CaYSc2Se4 (space group P2/m) by r²SCAN → absorption cross section per unit volume of a small sphere in water from 400 to 700 nm 26 μm²/μm³, absorption cross section per unit volume of a small sphere in water from 700 to 1350 nm 21 μm²/μm³
Y2Ir4ZnGe3 (space group P-4m2) by r²SCAN → absorption cross section per unit volume of a small sphere in water from 400 to 700 nm 16 μm²/μm³, absorption cross section per unit volume of a small sphere in water from 700 to 1350 nm 5.7 μm²/μm³
NiSi (space group C2/m) by r²SCAN → absorption cross section per unit volume of a small sphere in water from 400 to 700 nm 15 μm²/μm³, absorption cross section per unit volume of a small sphere in water from 700 to 1350 nm 7.7 μm²/μm³
La2PdPt4Al3 (space group P-4m2) by r²SCAN → absorption cross section per unit volume of a small sphere in water from 400 to 700 nm 19 μm²/μm³, absorption cross section per unit volume of a small sphere in water from 700 to 1350 nm 5.5 μm²/μm³
Hf3ZrSn2C2 (space group P3m1) by r²SCAN → absorption cross section per unit volume of a small sphere in water from 400 to 700 nm 13 μm²/μm³, absorption cross section per unit volume of a small sphere in water from 700 to 1350 nm 6.8 μm²/μm³
TiMoGaC (space group P63mc) by r²SCAN → absorption cross section per unit volume of a small sphere in water from 400 to 700 nm 10 μm²/μm³, absorption cross section per unit volume of a small sphere in water from 700 to 1350 nm 4.8 μm²/μm³
Ti3PdN (space group Pm-3m) by r²SCAN → absorption cross section per unit volume of a small sphere in water from 400 to 700 nm 14 μm²/μm³, absorption cross section per unit volume of a small sphere in water from 700 to 1350 nm 4.1 μm²/μm³
RhAuAl2 (space group P4/mmm) by r²SCAN → absorption cross section per unit volume of a small sphere in water from 400 to 700 nm 22 μm²/μm³, absorption cross section per unit volume of a small sphere in water from 700 to 1350 nm 4.4 μm²/μm³
Mg2AgIn2 (space group Amm2) by r²SCAN → absorption cross section per unit volume of a small sphere in water from 400 to 700 nm 6.6 μm²/μm³, absorption cross section per unit volume of a small sphere in water from 700 to 1350 nm 2.4 μm²/μm³
NiTiTe2 (space group Pmna) by r2SCAN+rVV10 → absorption cross section per unit volume of a small sphere in water from 400 to 700 nm 13 μm²/μm³, absorption cross section per unit volume of a small sphere in water from 700 to 1350 nm 4.9 μm²/μm³
ScMnPdPt (space group F-43m) by r²SCAN → absorption cross section per unit volume of a small sphere in water from 400 to 700 nm 26 μm²/μm³, absorption cross section per unit volume of a small sphere in water from 700 to 1350 nm 5.9 μm²/μm³
La2Au5Si3 (space group Ibam) by r²SCAN → absorption cross section per unit volume of a small sphere in water from 400 to 700 nm 21 μm²/μm³, absorption cross section per unit volume of a small sphere in water from 700 to 1350 nm 6.9 μm²/μm³
Hf5ZrAl3 (space group P63/mcm) by r²SCAN → absorption cross section per unit volume of a small sphere in water from 400 to 700 nm 12 μm²/μm³, absorption cross section per unit volume of a small sphere in water from 700 to 1350 nm 5.0 μm²/μm³
Ca2Pd3Ge (space group R-3m) by r²SCAN → absorption cross section per unit volume of a small sphere in water from 400 to 700 nm 26 μm²/μm³, absorption cross section per unit volume of a small sphere in water from 700 to 1350 nm 5.1 μm²/μm³
Ag4AuGa4 (space group I4/mmm) by r²SCAN → absorption cross section per unit volume of a small sphere in water from 400 to 700 nm 8.9 μm²/μm³, absorption cross section per unit volume of a small sphere in water from 700 to 1350 nm 2.0 μm²/μm³
SrPb (space group Cmcm) by r²SCAN → absorption cross section per unit volume of a small sphere in water from 400 to 700 nm 13 μm²/μm³, absorption cross section per unit volume of a small sphere in water from 700 to 1350 nm 3.8 μm²/μm³
Sc6SnSb5 (space group C2/m) by r2SCAN+rVV10 → absorption cross section per unit volume of a small sphere in water from 400 to 700 nm 14 μm²/μm³, absorption cross section per unit volume of a small sphere in water from 700 to 1350 nm 6.7 μm²/μm³
Sr6RhPt (space group P-31c) by r²SCAN → absorption cross section per unit volume of a small sphere in water from 400 to 700 nm 44 μm²/μm³, absorption cross section per unit volume of a small sphere in water from 700 to 1350 nm 8.9 μm²/μm³
Zr5In3 (space group Cmmm) by r²SCAN → absorption cross section per unit volume of a small sphere in water from 400 to 700 nm 16 μm²/μm³, absorption cross section per unit volume of a small sphere in water from 700 to 1350 nm 5.1 μm²/μm³
Y2Ag2In (space group P4/mbm) by r²SCAN → absorption cross section per unit volume of a small sphere in water from 400 to 700 nm 20 μm²/μm³, absorption cross section per unit volume of a small sphere in water from 700 to 1350 nm 6.1 μm²/μm³
Ca3Al2Ge2 (space group C2/m) by r²SCAN → absorption cross section per unit volume of a small sphere in water from 400 to 700 nm 15 μm²/μm³, absorption cross section per unit volume of a small sphere in water from 700 to 1350 nm 5.9 μm²/μm³
Hf2Zn2Al (space group P4/mbm) by r²SCAN → absorption cross section per unit volume of a small sphere in water from 400 to 700 nm 15 μm²/μm³, absorption cross section per unit volume of a small sphere in water from 700 to 1350 nm 4.4 μm²/μm³
Sr2Ca2Ni3C5 (space group C2/m) by r²SCAN → absorption cross section per unit volume of a small sphere in water from 400 to 700 nm 19 μm²/μm³, absorption cross section per unit volume of a small sphere in water from 700 to 1350 nm 6.8 μm²/μm³
quaternary Heusler MnCoNiSn by r²SCAN → absorption cross section per unit volume of a small sphere in water from 400 to 700 nm 14 μm²/μm³, absorption cross section per unit volume of a small sphere in water from 700 to 1350 nm 9.8 μm²/μm³
La3Ru2Ga7 (space group Cmmm) by r²SCAN → absorption cross section per unit volume of a small sphere in water from 400 to 700 nm 13 μm²/μm³, absorption cross section per unit volume of a small sphere in water from 700 to 1350 nm 5.3 μm²/μm³
Ba6ZnIn5 (space group Cmmm) by r²SCAN → absorption cross section per unit volume of a small sphere in water from 400 to 700 nm 36 μm²/μm³, absorption cross section per unit volume of a small sphere in water from 700 to 1350 nm 6.8 μm²/μm³
ThMgZn4 (space group P6/mmm) by r²SCAN → absorption cross section per unit volume of a small sphere in water from 400 to 700 nm 15 μm²/μm³, absorption cross section per unit volume of a small sphere in water from 700 to 1350 nm 4.7 μm²/μm³
TiVGaN (space group P-3m1) by r²SCAN → absorption cross section per unit volume of a small sphere in water from 400 to 700 nm 13 μm²/μm³, absorption cross section per unit volume of a small sphere in water from 700 to 1350 nm 5.5 μm²/μm³
Ni9Cu2Ga (space group P4/mmm) by r²SCAN → absorption cross section per unit volume of a small sphere in water from 400 to 700 nm 18 μm²/μm³, absorption cross section per unit volume of a small sphere in water from 700 to 1350 nm 3.7 μm²/μm³
Ba2PdGa10 (space group I4/mmm) by r²SCAN → absorption cross section per unit volume of a small sphere in water from 400 to 700 nm 13 μm²/μm³, absorption cross section per unit volume of a small sphere in water from 700 to 1350 nm 5.2 μm²/μm³
BaPd3Sn2 (space group P6/mmm) by r²SCAN → absorption cross section per unit volume of a small sphere in water from 400 to 700 nm 23 μm²/μm³, absorption cross section per unit volume of a small sphere in water from 700 to 1350 nm 9.2 μm²/μm³
Y2Ru3Ge5 (space group Ibam) by r²SCAN → absorption cross section per unit volume of a small sphere in water from 400 to 700 nm 10 μm²/μm³, absorption cross section per unit volume of a small sphere in water from 700 to 1350 nm 5.0 μm²/μm³